First-principles data

r2SCAN meta-GGA run on orthorhombic Ag₆SnBi (Pmm2) finished: ħω_p = 4.88 eV, root mean square (RMS) electron velocity on the Fermi surface = 8.63 ×10⁵ m/s, ρ0λ product = 18.6 ×10⁻¹⁶ Ω m², ħω_p,min = 4.54 eV, maximum plasma frequency = 5.46 eV, product of resistivity and electron mean free path along the most favourable axis = 16.1 ×10⁻¹⁶ Ω m²
r2SCAN meta-GGA run on hexagonal SrSnSi₃O₉ (P6̄c2) (remark: signs depend on the cell's orientation) finished: second-order NLO tensor element d22 = 0.57 pm/V
r²SCAN+rVV10 shifted to the HSE06 gap run on triclinic C₄H₁₂Cl₃N₄O₂Rh (P1̄) finished: direct absorption onset at α = 1 μm⁻¹ = 4.31 eV, calculated excess of the optical onset over the energy gap = 0.11 eV, direct absorption onset at α = 10 μm⁻¹ = 5.42 eV, absorption coefficient at 589 nm from direct transitions = 0.00 per μm, ideal solar cell efficiency for a 0.5 μm thick absorber with direct absorption only = 0.0 %
HSE06 hybrid DFT run on orthorhombic Li₂InO₂F (Pmmn) finished: calculated band gap = 4.31 eV
r2SCAN meta-GGA run on monoclinic RbBa₂PuO₆ (P2₁/c) finished: electron density-of-states effective mass = 16 m0, effective density of states in the conduction band at 300 K = 1.6e+21 cm^-3, energy separation to the next conduction band of the same spin = 0.00 eV, E_CBM(opposite spin) − E_CBM = 0.15 eV, effective mass (holes) = 4.6 m0, hole DOS mass mdh = 3.3 m0
r²SCAN+rVV10 run on monoclinic NiIn₂Sb₃ (P2) finished: volumetric mass density = 6.34 g/cc, energy relative to the most stable decomposition products = 46 meV/atom, density of states at the Fermi level = 0.20 per eV per atom
WC run on β-MoGe2 (I4/mmm) finished: mean density of states in a window of roughly ±0.2 eV centred on EF = 0.263 states/eV per atom, Fermi velocity averaged over the Fermi surface = 3.912 10⁵ m/s
r2SCAN meta-GGA run on orthorhombic ScIrGa₂ (Cmcm), at a pressure of 3 GPa finished: lowest optical phonon frequency at Γ (imaginary shown as negative) = 65.94 cm⁻¹
rSCAN run on cubic NbNiCuIn (F4̄3m) finished: volume per atom = 14.8 Å3/atom
r2SCAN meta-GGA run on orthorhombic Ag₂AlF₅ (Immm) finished: Fröhlich α (electrons) = 3.29, electron polaron binding energy = 148 meV, electron polaron effective mass = 1.2 m0, Fröhlich electron-phonon coupling parameter for holes = 10.4, mean LO phonon frequency ωLO = 43 meV
r²SCAN shifted to the HSE06 gap run on monoclinic CuMg₄O₅ (C2/m) finished: n at 589 nm along the indicatrix axis 37° from the crystallographic c axis = 1.72, principal refractive index at 589 nm (30° from a) = 1.83, refractive index nb at 589 nm = 2.15
r²SCAN+rVV10 run on rhombohedral KNdTe₂ (R3̄m) (remark: 4f levels left out) finished: bandgap pressure coefficient αP = -79.0 meV/GPa, calculated slope of Eg versus the natural logarithm of volume = 2.37 eV, calculated V(∂Eg^dir/∂V) = 1.98 eV, B = 30.0 GPa
r2SCAN meta-GGA run on rhombohedral Zr₂ZnN (R3̄m) (remark: metallic, and in good metals electrons carry most of the heat) finished: κe (Wiedemann–Franz, 300 K) = 19 W m⁻¹ K⁻¹, bulk-to-shear modulus ratio = 1.83, longitudinal wave velocity = 5.90 km/s, vt = 3.32 km/s, average speed of sound = 3.69 km/s, Debye temperature (ΘD) = 436 K, κL,min = 1.1 W m⁻¹ K⁻¹
GLLB-SC run on trigonal PbHg₂S₃ (P3m1) finished: calculated lowest direct bandgap = 1.301 eV
DFT (PBEsol) run on tetragonal RhCo₃Ag₃Cu (P4̄m2), (110) in-plane biaxial strain of -0.75% finished: magnetic moment = 0.74 μB/atom
r²SCAN+rVV10 with HSE06 band edges run on rhombohedral Cd₄SeS₃ (R3m), Se-on-S antisite defect (Se_S), 3a site at x = 0, y = 0, z = 0.56, growth conditions giving the lowest defect formation energy finished: defect formation energy of the 0 charge state for EF at the valence band edge = 0.02 eV
r2SCAN meta-GGA run on tetragonal YTaAs (I4/mmm), (001) in-plane biaxial strain of +2.25% (remark: without LO-TO splitting) finished: highest optical phonon frequency at Γ = 207 cm⁻¹
LDA (VWN) run on orthorhombic Fe₅Hg (Cmmm) finished: mean density of states in a window of roughly ±0.2 eV centred on EF = 0.836 states/eV per atom, spin polarization ratio near the Fermi energy = -29.62 %, largest local magnetic moment (spin contribution) = 2.451 Bohr magnetons
r²SCAN+rVV10 run on BaLaAuS3 (Pnma) finished: rigidity modulus = 24.1 GPa, E-modulus = 63.0 GPa, Poisson's coefficient ν = 0.30, volumetric mass density = 6.16 g/cc, B = 53.0 GPa, universal elastic anisotropy (AU) = 1.4
MACE-MPA-0 (machine-learned potential) run on hexagonal TiS (P6̄m2), [11̄00]–[0001] shear strain: +2.25% finished: strain energy = 2.549 meV/atom, τ_shear = 2.426 GPa
r²SCAN+rVV10 run on Si₀.₈₅Y₀.₀₉Al₀.₀₆O₁.₀₂N₀.₆ glass (remark: a learned potential made the glass) finished: site-averaged Al Born charge = 2.69 e, site-averaged N Born charge = -2.21 e, site-averaged O Born charge = -1.88 e, site-averaged Si Born charge = 3.24 e, site-averaged Y Born charge = 3.54 e
r²SCAN+rVV10 run on monoclinic RbTlAsS₃ (C2/m) finished: ΔEf = -0.60 eV atom⁻¹
r²SCAN+rVV10 with HSE06 band edges run on monoclinic PtI₃ (C2/c), H interstitial (Hᵢ) finished: charge-state transition level (+1/0) referenced to the VBM = 0.98 eV, charge-state transition level (+1/0) under the CBM = 0.02 eV
r2SCAN meta-GGA run on monoclinic Cu₂Ga₂Se₃Te (C2), [100]–[010] shear strain: +3.6% finished: lowest optical phonon frequency at Γ (imaginary shown as negative) = 62.59 cm⁻¹